First-principles data

the Wannier-Mott model (on r2SCAN's masses and permittivity) run on Al2GeSe [I-42d] (remark: by the Wannier-Mott model) finished: calculated binding energy of the exciton that the optical gap counts = 0.03 eV